With DFT-r2SCAN, we obtain for LiZrNiAl in F-43m an average volume per atom of 14.4 Å³/atom.

With DFT-r2SCAN, we obtain for MgZr3Ru2 in P4/mmm an ω$_p$ of 2.76 eV, an rms Fermi velocity ⟨v_F²⟩^(1/2) of 4.56 ×10⁵ m/s, a figure of merit ρ$_{0λ}$ of 32.9 ×10⁻¹⁶ Ω m², a minimum plasma energy ħω_p of 2.73 eV, a highest plasma frequency ω$_p$ in any direction of 2.78 eV and a resistivity × MFP along the best axis of 29.8 ×10⁻¹⁶ Ω m².

Calculations on O$_\text{i}$ in Ta$_2$Li$_8$O$_9$ in P$\bar{1}$, #2 with r²SCAN with HSE06 band edges yield a ZPL energy for electron capture by the -1 charge state of 3.00 eV, a Franck–Condon shift for electron capture at charge -1 of 1.58 eV, a mean phonon energy ħω for electron capture at q = -1 of 65 meV, a lower-bound Huang-Rhys factor for capture of an electron by the defect with charge -1 of 24.4, a classical barrier for nonradiative electron capture in the -1 charge state of 0.32 eV and a luminescence peak if a centre of charge -1 captures an electron radiatively of 1.43 eV.

Calculations on C$_2$H$_5$N$_4$O$_3$PZn in C2/c, #15 with r²SCAN+rVV10 yield a slope of E$_g$ versus pressure of -202 meV/GPa, a computed band-gap deformation potential dE_g/d ln V of 3.22 eV, a computed V(∂E$_g$^dir/∂V) of 3.21 eV and a bulk modulus B of 15.9 GPa.

With DFT-r2SCAN, we obtain for SnTi$_2$CaO$_6$ in Amm2, #38 (at 300 K) a median phonon group velocity (heat-carrying modes, κ$_{max}$ direction) of 2.5 km/s and a median relaxation time τ of the heat carriers in the direction of maximum thermal conductivity of 5.6 ps.

Calculations on N on Te's site in InTe in R3m (site 3a at 0 0 0.28) with r²SCAN+rVV10 with HSE06 band edges yield a no. of unpaired electrons for defect charge 0 of 1 and a no. of unpaired electrons for defect charge -1 of 0.00.

Calculations on Ni$_2$HfSi$_2$ in I4/mmm, #139 (+0.75% uniaxial strain along [100]) with PET-OMat-S (machine-learned potential) yield an E$_{strained}$ − E$_{unstrained}$ of 0.319 meV atom⁻¹ and a σ$_{uniaxial}$ (tensile > 0) of 0.982 GPa.

With DFT-r2SCAN, we obtain for GaInLa$_4$ in C2/m, #12 a C$_{44}$ of 25.6 GPa, a C$_{55}$ of 22.6 GPa, a C$_{66}$ of 26.0 GPa, a C$_{15}$ of -12.4 GPa, a C$_{25}$ of -3.9 GPa and a C$_{35}$ of 1.3 GPa.

With r²SCAN+rVV10, we obtain for In$_2$Mg$_2$Te$_5$ in P$\bar{3}$m1, #164 an electron DOS mass m$_{de}$ of 0.16 m₀, an electron effective density of states (Nc) at 300 K of 1.6e+18 cm^-3, an energy distance from the lowest conduction band to the next of 0.79 eV, a hole effective mass m$_p$* of 1.2 m₀, a density of states effective mass of holes of 4.8 m₀ and a N$_v$ at 300 K of 2.6e+20 cm^-3.

With DFT-r2SCAN, we obtain for Al$_5$Zn$_3$Sr$_2$ in Ibam, #72 a computed electronic band gap of 0.00 eV.

With r²SCAN+rVV10, we obtain for CdHgBaBr$_6$ in P312, #149 an E_above_hull of 73 meV atom⁻¹, a cohesive energy of 2.77 eV/atom, a theoretical density of 5.04 g/cc and a formation energy per atom including spin-orbit coupling of -1.303 eV/atom.

With DFT-r2SCAN, we obtain for Au$_{14}$Zr$_{32}$C$_{16}$PS in P2$_1$/m, #11 a theoretical density of 9.14 g/cc, an energy above the convex hull of competing phases of 80 meV atom⁻¹, a cohesive energy of 6.42 eV/atom and a Fermi-level density of states of 0.64 per eV per atom.